Computed values

crystal  symmetry  functional  remark  total magnetic moment per formula unit [μB]
orthorhombic O4TaV  Cmmm  PBE+U  other calculations of this phase find no net moment  2.00
orthorhombic Pt2Se6SnV  Pmn2_1  r2SCAN+rVV10  the magnetic order is undecided  1.26
trigonal HgTa3Te6  P-3m1  r2SCAN+rVV10  -  0.00
hexagonal Na2Se  P-62m  r²SCAN  -  0.00
monoclinic LiO2RbZn  C2/m  r²SCAN  -  0.00
tetragonal Mo2N2NbTi  P4mm  r²SCAN  -  0.00
tetragonal Ba4Mo3O10  I4/mmm  r²SCAN  -  0.00
MgMnPd2  P4/mmm  r²SCAN  -  4.67
orthorhombic CrO4Ti  Pmn2_1  r²SCAN  -  2.00
orthorhombic CoGa2Mn3  Cmmm  r²SCAN  -  12.37
chalcopyrite As2CdSi  -  HSEsol  -  0.00
tetragonal CoNi4  I4/mmm  HSE06  -  5.29
ZnAlON  Pmc21  r2SCAN+rVV10  -  0.00
Ba2CrNbO6  Fm-3m  r²SCAN  not the ground state  3.0
monoclinic Al3C2N  Cm  r²SCAN  -  0.00
Sn3GeTe4  R3m  r2SCAN+rVV10  -  0.00